First-principles data

DFT (PBEsol) gives monoclinic TiCdCu2STe3 (space group #8) a cell volume (16 atoms) of 409.0 Å³ and a volume per atom of 25.57 Å³.